Computed values

Compound	Symmetry	Functional	Real relative permittivity (n² − k²) at 633 nm	Imaginary part of the dielectric function at 633 nm
ScMgPt2Ga4	Amm2	r²SCAN	-0.12	20
LaY2Ga6	P6/mmm	r²SCAN	0.51	21
SrMgZnSn2	I-4m2	r²SCAN	12	24
Sr4ZnSi3	Pmm2	r²SCAN	7.3	9.9
YAg6Al6	Immm	r²SCAN	-9.0	29
ThCr2Si2-type BaPd2As2	-	r²SCAN	-3.6	14
Ag2Au5Al	Pbam	r²SCAN	-15	9.7
ScMg3Rh4	R-3m	r²SCAN	-4.7	14
HfPtAl	P-62m	r²SCAN	4.2	22
LaNiPdGa	P-6m2	r²SCAN	0.43	17
PuPd2Si2	I4/mmm	r²SCAN	-3.5	13
Ta2V3Sn	P63/mmc	r²SCAN	-3.3	25